Calculated properties

We ran r2SCAN meta-GGA on trigonal Y3B (No. 162) and found that its unit-cell volume (64 atoms) is 1667 Å³.
We ran r2SCAN meta-GGA on triclinic AgSbN2F6 (No. 2) and found that its unit-cell volume is 159.0 Å³, its number of atoms in the cell is 10 and its volume per atom is 15.90 Å³.
We ran MS1 on tetragonal CaAg3Ga (No. 107) and found that its unit-cell volume (10 atoms) is 209.7 Å³ and its volume per atom is 20.97 Å³.
When NdVO3 (P21/m) is calculated with r²SCAN+U, the unit-cell volume (20 atoms) is 238.0 Å³.
When rock-salt SrO (Fm-3m) is calculated with DFT-LDA, the unit-cell volume is 130.8 Å³ and the number of formula units Z is 4.
We ran DFT (PBEsol) on rocksalt magnesium sulfide (No. 225) and found that its unit-cell volume (8 atoms) is 138.9 Å³.
We ran r2SCAN meta-GGA on tetragonal Fe4CoRhSi2 (No. 115) and found that its unit-cell volume is 91.12 Å³ and its number of formula units Z is 1.
When monoclinic AlB3N4 (No. 8) is calculated with DFT (PBE), the unit-cell volume (Z = 2) is 114.0 Å³ and the volume per atom is 7.128 Å³.
When triclinic InAlNbSe5 (No. 1) is calculated with r²SCAN+rVV10, the unit-cell volume (64 atoms) is 1623 Å³.
We ran r²SCAN+rVV10 on monoclinic Ag3IBr3Cl (No. 12) and found that its unit-cell volume (32 atoms) is 846.7 Å³.
We ran r2SCAN meta-GGA on NaMn2AsS (I4mm) and found that its unit-cell volume (Z = 2) is 214.9 Å³.
When cubic cesium lead chloride is calculated with CHGNet 0.3.0 (machine-learned potential), the unit-cell volume is 189.4 Å³, the number of formula units Z is 1 and the volume per atom is 37.88 Å³.
We ran DFT-LDA on orthorhombic MgHg2ZnTe2S2 (No. 42) and found that its unit-cell volume is 860.4 Å³, its number of atoms in the cell is 32 and its volume per atom is 26.89 Å³.
We ran r2SCAN meta-GGA on Sr3MoO6 (P21/c) and found that its unit-cell volume is 293.8 Å³ and its number of atoms in the cell is 20.
When orthorhombic Nb2MnVPt4 (No. 65) is calculated with HSE06 hybrid DFT, the unit-cell volume is 246.6 Å³ and the number of atoms in the cell is 16.
We ran r2SCAN meta-GGA on orthorhombic Sr2PtAs2 (No. 36) and found that its unit-cell volume (Z = 4) is 514.4 Å³ and its volume per atom is 25.72 Å³.
We ran DFT (PBEsol) on monoclinic copper germanium selenide (Cu2GeSe3) (No. 9) and found that its unit-cell volume (24 atoms) is 510.7 Å³.
When monoclinic mercury indium selenide (HgIn2Se4) (No. 12) is calculated with HSE06+D3, the unit-cell volume is 759.4 Å³ and the number of atoms in the cell is 28.
We ran MACE-MPA-0+D3(BJ) (machine-learned potential) on HZO (HfZrO4) (No. 88) and found that its unit-cell volume (24 atoms) is 271.5 Å³ and its volume per atom is 11.31 Å³.
When PbTi2ZrS6 (P4/mmm) is calculated with DFT (PBE), the unit-cell volume (Z = 1) is 205.0 Å³.
When monoclinic K3(NO2)2I (No. 8) is calculated with r2SCAN meta-GGA, the unit-cell volume (Z = 2) is 469.8 Å³ and the volume per atom is 23.49 Å³.
We ran DFT (PBEsol) on La2PtSi6 (Amm2) and found that its unit-cell volume is 359.6 Å³ and its number of atoms in the cell is 18.
When Ga7P6As (Imm2) is calculated with MACE-MPA-0 (machine-learned potential), the unit-cell volume (28 atoms) is 595.0 Å³.
We ran DFT (PBE) on Cs2AgI3 (Cmc21) and found that its unit-cell volume is 1267 Å³ and its number of atoms in the cell is 24.